crystal & symmetry & theory & result \\
\hline
tetragonal Li$_2$BaSrSb$_2$ & P$\bar{4}$m2, tetragonal & SCAN+rVV10 & volume of the conventional unit cell 213.5 Å³; number of formula units Z 1; volume per atom 35.59 Å³ \\
RhGe & Pm-3m & DFT (PBE) & volume of the conventional unit cell 29.17 Å³; number of formula units Z 1 \\
rhombohedral AlInPAs & R3m, rhombohedral & GFN1-xTB (tight binding) & volume of the conventional unit cell (hexagonal axes) 284.1 Å³; number of atoms in the cell 12 \\
IrPd3 & Pm-3m & DFT (PBEsol) & volume of the conventional unit cell 57.38 Å³; number of atoms in the cell 4 \\
tetragonal Pd$_2$Pt$_6$In & P4$_2$/mnm, tetragonal & r2SCAN meta-GGA & volume of the conventional unit cell 279.9 Å³; number of atoms in the cell 18 \\
monoclinic Pd$_7$Se$_2$ & P2$_1$/c, monoclinic & SevenNet-0 (machine-learned potential) & volume of the conventional unit cell 292.5 Å³; number of atoms in the cell 18; volume per atom 16.25 Å³ \\
rhombohedral Sn$_2$C$_3$Si$_3$ & R3m, rhombohedral & r2SCAN meta-GGA & volume of the conventional unit cell (hexagonal axes, Z = 3) 405.7 Å³ \\
cubic MnNi$_4$Pt & F$\bar{4}$3m, cubic & r2SCAN meta-GGA & volume of the conventional unit cell (Z = 4) 287.3 Å³; volume per atom 11.97 Å³ \\
tetragonal SiSe$_2$ & I$\bar{4}$2d, tetragonal & DFT (PBEsol) & volume of the conventional unit cell (12 atoms) 305.2 Å³ \\
orthorhombic Fe$_2$InPb & Imm2, orthorhombic & SOGGA11 & volume of the conventional unit cell (Z = 6) 471.4 Å³ \\
trigonal ZnBr$_2$ & P$\bar{3}$m1, trigonal & rev-vdW-DF2 & volume of the conventional unit cell 75.89 Å³; number of atoms in the cell 3 \\
rhombohedral Sc$_2$FeBiO$_6$ & R3, rhombohedral & MACE-MPA-0 (machine-learned potential) & volume of the conventional unit cell (hexagonal axes, Z = 3) 383.6 Å³ \\
rhombohedral LiIrF$_6$ & R$\bar{3}$, rhombohedral & r2SCAN meta-GGA & volume of the conventional unit cell (hexagonal axes, 24 atoms) 294.7 Å³ \\
tetragonal Mg$_5$In$_4$Sn & P4/mmm, tetragonal & r2SCAN meta-GGA & volume of the conventional unit cell (10 atoms) 228.3 Å³ \\
trigonal HgZn$_3$S$_2$Se$_2$ & P3m1, trigonal & DFT (PBEsol) & volume of the conventional unit cell 177.9 Å³; number of atoms in the cell 8; volume per atom 22.24 Å³ \\
LaAg5 & F-43m & DFT (PBEsol) & volume of the conventional unit cell (24 atoms) 472.5 Å³; volume per atom 19.69 Å³ \\
chalcopyrite-ordered Ga$_2$AsSb & - & r2SCAN meta-GGA & volume of the conventional unit cell 410.2 Å³; number of formula units Z 4 \\
monoclinic CuAl$_3$ & P2$_1$/m, monoclinic & EAM (force field) & volume of the conventional unit cell (8 atoms) 124.2 Å³ \\
orthorhombic BaPbZr$_2$O$_6$ & Pmm2, orthorhombic & r²SCAN+rVV10 & volume of the conventional unit cell (Z = 1) 146.5 Å³ \\
monoclinic Ti$_2$Nb$_4$Ge$_3$C$_3$ & C2/c, monoclinic & r2SCAN meta-GGA & volume of the conventional unit cell (Z = 4) 670.6 Å³ \\
rhombohedral Ba$_2$Sr$_2$Bi$_3$SnO$_{12}$ & R$\bar{3}$, rhombohedral & r²SCAN+rVV10 & volume of the conventional unit cell (hexagonal axes) 923.4 Å³; number of formula units Z 3 \\
hexagonal Na$_2$TlBC$_2$ & P$\bar{6}$m2, hexagonal & DFT (PBEsol) & volume of the conventional unit cell (6 atoms) 91.68 Å³ \\
orthorhombic NbCo$_6$Ni$_5$ & Cmmm, orthorhombic & DFT (PBEsol) & volume of the conventional unit cell 264.0 Å³; number of atoms in the cell 24; volume per atom 11.00 Å³ \\
CdZnSeS & P3m1 & DFT (PBEsol) & volume of the conventional unit cell 93.50 Å³; number of formula units Z 1; volume per atom 23.38 Å³ \\